formula	symmetry	case	method	remark	formation energy with Fermi level in mid gap [eV]
Li₃NbO₄ (lithium orthoniobate)	No. 13	magnesium-on-lithium substitution, Wyckoff position 2e (0, 0.63, 0.25), at the chemical potential limit most favorable to the defect	r2SCAN with HSE06 band edges	-	-1.07
Mg6Se5S	C2/m	Mg vacancy, site 8j at 0.24 0.34 0.75, in the growth that favours it most	r2SCAN with HSE06 band edges	-	0.23
Sc3GaO6	R-3	interstitial O, in the growth that favours it most	r2SCAN with HSE06 band edges	further charges may be stable	1.84
CuTiPSe₅	No. 2	vacancy on the copper sublattice, Wyckoff position 2i (0.04, 0.35, 0.37), at the chemical potential limit that most favours the defect	r2SCAN+rVV10 with HSE06 band edges	further charges may be stable	0.41